Computed values

## TiVNi₂Ge₄ [I4/mmm]
AM05 results
electronic DOS in a window of about ±0.4 eV centered on the Fermi energy: 0.728 states/eV per atom

## Zr₃TiSb₄ [P3̄m1]
r2SCAN+SOC results
electronic DOS in a window of about ±0.4 eV centered on the Fermi energy: 0.561 states/eV per atom

## alpha-Sn [Fd-3m], Al substituting for Sn, 6.25% Al
PBEsol results
electronic DOS in a window of about ±0.4 eV centered on the Fermi energy: 0.197 states/eV per atom

## WPt₂Ni₂ [C2/m]
HSE06 results
electronic DOS in a window of about ±0.4 eV centered on the Fermi energy: 0.510 states/eV per atom

## W₂B [I4/mcm]
vdW-DF-cx results
electronic DOS in a window of about ±0.4 eV centered on the Fermi energy: 0.546 states/eV per atom

## TaNb₂Ru₈Co [Cm]
PBEsol results
electronic DOS in a window of about ±0.4 eV centered on the Fermi energy: 1.122 states/eV per atom

## Co₂Ag [I4/mmm]
PBEsol results
electronic DOS in a window of about ±0.4 eV centered on the Fermi energy: 0.900 states/eV per atom
spin polarization near EF: -62.49 %
maximum local spin moment: 1.617 μB
MAE per atom (> 0 for easy axis): -0.051 meV/atom
K_MCA (> 0 for an easy axis): -0.651 MJ/m³
orbital magnetic moment of the most magnetic element: 0.069 μB

## RhCu₂Al₄ [Cmmm]
HSE06 results
electronic DOS in a window of about ±0.4 eV centered on the Fermi energy: 0.199 states/eV per atom

## Ba2Zn4AlGaSn2 [Amm2]
r2SCAN+D3(BJ) results
electronic DOS in a window of about ±0.4 eV centered on the Fermi energy: 0.322 states/eV per atom
E_mix (ref. BaZn₂AlSn and BaZn₂GaSn, both I4mm): 0.979 meV/atom

## Fe₃Cd [Cmmm]
HSE06 results
remark: doubtful: the cells may differ in a second way, such as a distortion that only some of them made, so their differences needn't come from the stated change
electronic DOS in a window of about ±0.4 eV centered on the Fermi energy: 0.367 states/eV per atom
spin polarization near EF: -34.72 %

## Hf3ZrO [Pm-3m]
r2SCAN+rVV10 results
electronic DOS in a window of about ±0.4 eV centered on the Fermi energy: 0.670 states/eV per atom

## Ta4CoCu3Al4 [Amm2], at 15 GPa
r²SCAN results
electronic DOS in a window of about ±0.4 eV centered on the Fermi energy: 0.645 states/eV per atom